First-principles data

We ran MACE-MPA-0 (machine-learned potential) on Ni2ZrTi [C2/m] and found that its conventional cell volume is 246.5 Å³ and its number of formula units Z is 4.
We ran PBE+rVV10L on Al1 Ir1 [R3̄m] and found that its conventional cell volume (hexagonal axes) is 85.60 Å³ and its number of atoms in the cell is 6.
We ran PBEsol on Bi1 Ga2 Sb1 [P4̄m2] and found that its conventional cell volume (4 atoms) is 120.3 Å³.
We ran r2SCAN on Bi2 Pd7 [P4₂/mnm] and found that its conventional cell volume is 305.6 Å³ and its number of formula units Z is 2.
We ran PBEsol on Co1 Ru8 [C2/m] and found that its conventional cell volume is 234.3 Å³ and its number of formula units Z is 2.
We ran r2SCAN on Co1 Ge2 Y3 [Pnma] and found that its conventional cell volume (24 atoms) is 535.0 Å³.
We ran MACE-MPA-0 (machine-learned potential) on CoNiB2 [C2/m] and found that its conventional cell volume (Z = 4) is 126.3 Å³ and its volume per atom is 7.892 Å³.
We ran MACE-MPA-0 (machine-learned potential) on B6 Ti5 [Cmmm] and found that its conventional cell volume is 218.7 Å³ and its number of formula units Z is 2.
We ran PET-MAD-S 1.6 (machine-learned potential) on In2GaAlP4 [Pmm2] and found that its conventional cell volume is 183.5 Å³, its number of atoms in the cell is 8 and its volume per atom is 22.94 Å³.
When Mn1 O3 V1 [P1̄] is calculated with r²SCAN+U, the conventional cell volume is 106.0 Å³, the number of atoms in the cell is 10 and the volume per atom is 10.60 Å³.
We ran PET-OMAD-S (machine-learned potential) on Ag2HgSiSe3Te [Cm] and found that its conventional cell volume is 421.6 Å³ and its number of atoms in the cell is 16.
We ran r²SCAN+rVV10 on Pb1 Tb2 Te4 [P2/m] and found that its conventional cell volume is 247.6 Å³ and its number of formula units Z is 1.
We ran LDA on B2 CoFe and found that its conventional cell volume (Z = 1) is 21.11 Å³ and its volume per atom is 10.55 Å³.
We ran PBEsol on Mg1 O5 Ti1 Zr1 [Cmc2₁] and found that its conventional cell volume is 394.5 Å³ and its number of formula units Z is 4.
When Hf1 Ni1 Te4 [P31m] is calculated with r²SCAN+rVV10, the conventional cell volume is 473.9 Å³ and the number of formula units Z is 3.
We ran PBE+D3(BJ) on Ni2PClBr2 [Pmm2] and found that its conventional cell volume is 121.0 Å³ and its number of atoms in the cell is 6.
We ran PBEsol on Hf1 O4 V1 [C2/m] and found that its conventional cell volume is 307.0 Å³, its number of formula units Z is 4 and its volume per atom is 12.79 Å³.
We ran PET-OMat-S (machine-learned potential) on FeZn5 [Cmmm] and found that its conventional cell volume (Z = 2) is 166.3 Å³.
We ran r2SCAN on Cl5 Mo1 N10 Tc1 [Pm] and found that its conventional cell volume is 346.0 Å³ and its number of atoms in the cell is 17.
We ran r²SCAN+rVV10 on Li2Ti2NbF15 [I4/m] and found that its conventional cell volume (Z = 2) is 507.2 Å³ and its volume per atom is 12.68 Å³.
When Pd7 Se4 [P2₁2₁2] is calculated with r2SCAN, the conventional cell volume is 386.5 Å³, the number of formula units Z is 2 and the volume per atom is 17.57 Å³.
We ran r2SCAN on C1 Er3 Se2 [P3̄m1] and found that its conventional cell volume is 122.8 Å³ and its number of formula units Z is 1.
When Cr3O5 [C2/c] is calculated with r²SCANh, the conventional cell volume (Z = 4) is 311.7 Å³.
When Ca1 Pb1 Te2 [P4/mmm] is calculated with r2SCAN, the conventional cell volume (4 atoms) is 135.7 Å³.